Computed values

Formula & Symmetry & Theory & Magnetic moment [μB/atom] \\
\hline
Ba2SrNp3N8 & R3m & DFT (r2SCAN) & 0.1 \\
(O2)SnF5 & C2 & r²SCAN+rVV10 & 0.1 \\
Cd2SeS & Pna21 & DFT (r2SCAN) & 0.0 \\
NbW2Mo2As4 & P4/m & r²SCAN+rVV10 & 0.0 \\